First-principles data

HSE gives the aluminum–strontium complex (Al$_\text{Hf}$–Sr$_\text{Hf}$) in HfZrO$_4$ (Pc) (chemically ordered alloy) (remark: shallow levels aren't counted) a lowest stable charge of -3 e.

HSE gives the germanium–vacancy complex (Ge$_\text{Al}$–V$_\text{N}$) in 2H-AlN (remark: Ge_Al–v_N(-4) may not be converged; shallow levels aren't counted) a lowest stable charge of -4 e.